compound & space group & functional & result \\
\hline
cesium lithium sulfate (CsLiSO$_{4}$) & F$\bar{4}$3m & HSE & cell volume V (Z = 4) 480.5 Å³ \\
lithium plutonium oxide Li$_{6}$PuO$_{6}$ & R$\bar{3}$m & r2SCAN+U & cell volume (hexagonal axes) 439.9 Å³; number of atoms in the cell 39 \\
barium strontium tin oxide BaSr$_{2}$Sn$_{3}$O$_{9}$ & P4/mmm & rigid-ion Morse (force field) & unit cell volume (15 atoms) 204.8 Å³; volume per atom 13.66 Å³ \\
intermetallic Nb$_{4}$VMo & P$\bar{3}$m1 & r²SCAN & cell volume V (Z = 1) 101.4 Å³ \\
BaSrZr2O6 & P4/mmm & r²SCAN & unit cell volume 145.9 Å³; number of formula units Z 1; volume per atom 14.59 Å³ \\
VNi6Ga & P4/mmm & r²SCAN & cell volume V (Z = 1) 87.36 Å³ \\
mercuric oxide (HgO) & P3$_{2}$21 & PBEsol+D3(BJ)-ATM & unit cell volume (6 atoms) 94.09 Å³ \\
lithium rhodium sulfide LiRhS$_{2}$ & P$\bar{3}$m1 & GGA-PBEsol & unit cell volume 61.20 Å³; number of formula units Z 1; volume per atom 15.30 Å³ \\
Ca2NiCuAs2 & P-6m2 & HSE & unit cell volume (6 atoms) 118.8 Å³ \\
magnesium lanthanum tin oxide MgLa$_{2}$SnO$_{6}$ & R$\bar{3}$ & SCAN & cell volume V (hexagonal axes) 384.5 Å³; number of atoms in the cell 30 \\
ScBiMn2O6 & R3 & PET-OMat-S (machine-learned potential) & cell volume V (hexagonal axes, 30 atoms) 366.2 Å³; volume per atom 12.21 Å³ \\
barium lanthanum tantalum oxide Ba$_{2}$LaTaO$_{6}$ & C2/m & r²SCAN & cell volume V (20 atoms) 323.8 Å³ \\
nickel palladium fluoride NiPd$_{2}$F$_{6}$ & P2$_{1}$/c & r2SCAN+U & unit cell volume 423.4 Å³; number of formula units Z 4 \\
strontium rhodium germanide SrRh$_{2}$Ge$_{2}$ & I4/mmm & r²SCAN & cell volume 191.0 Å³; number of formula units Z 2 \\
AgHg2InTe3Se & Cm & MS0 & unit-cell volume 519.3 Å³; number of formula units Z 2; volume per atom 32.46 Å³ \\
nickel palladium platinum antimonide Ni$_{2}$PdPt$_{3}$Sb$_{6}$ & R$\bar{3}$ & HSE & unit cell volume (hexagonal axes) 695.6 Å³; number of formula units Z 3 \\
Dy$_{2}$CF$_{2}$ & P4/nmm & r2SCAN+rVV10 & unit-cell volume 136.7 Å³; number of formula units Z 2 \\
aluminum carbide Al$_{2}$C & R$\bar{3}$m & r²SCAN & volume of the conventional unit cell (hexagonal axes, Z = 3) 119.1 Å³; volume per atom 13.23 Å³ \\
silicon carbide (SiC) & Pbca & GGA-PBE & unit cell volume (Z = 8) 175.4 Å³ \\
IrTeCl & P2/m & r2SCAN+rVV10 & unit cell volume 140.7 Å³; number of atoms in the cell 6; volume per atom 23.45 Å³ \\
Mg$_{2}$Hg$_{2}$S$_{3}$Se & P3m1 & GGA-PBE & unit cell volume 211.2 Å³; number of atoms in the cell 8 \\
CsTlPaCl6 & P-31c & r2SCAN+rVV10 & conventional cell volume (Z = 2) 626.0 Å³ \\
calcium titanium vanadium nitride Ca$_{4}$Ti$_{3}$VN$_{8}$ & P4mm & r²SCAN & volume of the conventional unit cell 212.0 Å³; number of formula units Z 1; volume per atom 13.25 Å³ \\
Mg4SeTe3 & R3m & PET-OMAD-S (machine-learned potential) & cell volume V (hexagonal axes, 24 atoms) 754.2 Å³ \\